Calculations on ErMn2Si2 (space group I4/mmm) with r²SCAN yield an energy above hull of 0.0 meV/atom, a states at Fermi level of 0.37 per eV per atom, an unenhanced Sommerfeld coefficient of 4.40 mJ/(mol K²), a density of 7.14 g/cm³ and a net moment without 4f moments of 0.00 μB per formula unit.
Calculations on hexagonal Ir3Nb2Hf3 (space group P6_3/mcm, No. 193) with r²SCAN yield an energy above hull of 13 meV/atom, a cohesive energy of 7.46 eV/atom, a states at Fermi level of 0.84 per eV per atom, an unenhanced Sommerfeld coefficient of 15.84 mJ/(mol K²), a density of 14.92 g/cm³ and a formation energy with spin-orbit coupling of -0.805 eV/atom.
Calculations on tetragonal In2Pd8P (space group P4/mmm, No. 123) with r²SCAN yield an energy above hull of 6 meV/atom, a cohesive energy of 4.29 eV/atom, a states at Fermi level of 0.25 per eV per atom, an unenhanced Sommerfeld coefficient of 6.4 mJ/(mol K²) and a density of 10.71 g/cm³.
Calculations on rhombohedral RuZnMg2O6 (space group R3, No. 146) with r²SCAN yield an energy above hull of 55 meV/atom, a cohesive energy of 4.68 eV/atom, a states at Fermi level of 0.30 per eV per atom, an unenhanced Sommerfeld coefficient of 7.0 mJ/(mol K²) and a density of 4.98 g/cm³.
Calculations on Ba2Sr3InGa5 (space group P-6m2) with r²SCAN yield an energy above hull of 38 meV/atom, a cohesive energy of 2.87 eV/atom, a states at Fermi level of 0.67 per eV per atom, an unenhanced Sommerfeld coefficient of 17.5 mJ/(mol K²) and a density of 5.14 g/cm³.
With r²SCAN, we obtain for rhombohedral Pd6Te (space group R-3m, No. 166) an energy above hull of 43 meV/atom, a cohesive energy of 3.97 eV/atom, a states at Fermi level of 0.67 per eV per atom, an unenhanced Sommerfeld coefficient of 11.13 mJ/(mol K²), a density of 11.43 g/cm³ and a formation energy with spin-orbit coupling of -0.128 eV/atom.
Calculations on cubic Ni16Ti6Si7 (space group Fm-3m, No. 225) with r²SCAN yield an energy above hull of 0.0 meV/atom, a cohesive energy of 5.39 eV/atom, a states at Fermi level of 0.58 per eV per atom, an unenhanced Sommerfeld coefficient of 39.7 mJ/(mol K²) and a density of 6.94 g/cm³.
With r²SCAN, we obtain for monoclinic CmIrO4 (space group P2_1/c, No. 14) an energy above hull of 15 meV/atom, a cohesive energy of 5.69 eV/atom, a states at Fermi level of 0.29 per eV per atom, an unenhanced Sommerfeld coefficient of 0.83 ×10⁻⁴ k_B/K per atom, a density of 11.01 g/cm³ and a net moment of 5 μB per formula unit.
Calculations on orthorhombic PdNi3Si4 (space group Pmm2, No. 25) with r²SCAN yield an energy above hull of 103 meV/atom, a cohesive energy of 4.98 eV/atom, a states at Fermi level of 0.25 per eV per atom, an unenhanced Sommerfeld coefficient of 4.80 mJ/(mol K²) and a density of 6.79 g/cm³.
With r²SCAN, we obtain for cubic Ti3YSr4O12 (space group Im-3m, No. 229) an energy above hull of 99 meV/atom, a cohesive energy of 6.26 eV/atom, a states at Fermi level of 0.30 per eV per atom, an unenhanced Sommerfeld coefficient of 14.2 mJ/(mol K²) and a density of 4.94 g/cm³.
Calculations on orthorhombic Zn3PdY2 (space group Pmm2, No. 25) with r²SCAN yield an energy above hull of 34 meV/atom, a cohesive energy of 3.37 eV/atom, a states at Fermi level of 0.59 per eV per atom, an unenhanced Sommerfeld coefficient of 8.34 mJ/(mol K²) and a density of 6.64 g/cm³.
With r²SCAN, we obtain for tetragonal GaIr3La2Si4 (space group P-4m2, No. 115) an energy above hull of 76 meV/atom, a cohesive energy of 6.00 eV/atom, a states at Fermi level of 0.56 per eV per atom, an unenhanced Sommerfeld coefficient of 13.1 mJ/(mol K²), a density of 9.57 g/cm³ and a formation energy with spin-orbit coupling of -0.923 eV/atom.
With r²SCAN, we obtain for hexagonal ZnLa2Si3 (space group P-6m2, No. 187) an energy above hull of 7 meV/atom, a cohesive energy of 4.64 eV/atom, a states at Fermi level of 0.20 per eV per atom, an unenhanced Sommerfeld coefficient of 2.82 mJ/(mol K²) and a density of 5.39 g/cm³.
With r²SCAN, we obtain for hexagonal AlZnTa4C2 (space group P-6m2, No. 187) an energy above hull of 62 meV/atom, a cohesive energy of 7.02 eV/atom, a states at Fermi level of 0.37 per eV per atom, an unenhanced Sommerfeld coefficient of 6.96 mJ/(mol K²), a density of 12.21 g/cm³ and a formation energy with spin-orbit coupling of -0.515 eV/atom.
Calculations on orthorhombic Zn5Mg7Ba (space group Imm2, No. 44) with r²SCAN yield an energy above hull of 34 meV/atom, a cohesive energy of 1.76 eV/atom, a states at Fermi level of 0.34 per eV per atom, an unenhanced Sommerfeld coefficient of 10.3 mJ/(mol K²) and a density of 3.95 g/cm³.
With r²SCAN, we obtain for tetragonal Sn4Cu (space group I4/mmm, No. 139) an energy above hull of 128 meV/atom, a cohesive energy of 3.26 eV/atom, a states at Fermi level of 0.49 per eV per atom, an unenhanced Sommerfeld coefficient of 5.80 mJ/(mol K²), a density of 7.19 g/cm³ and a formation energy with spin-orbit coupling of 0.131 eV/atom.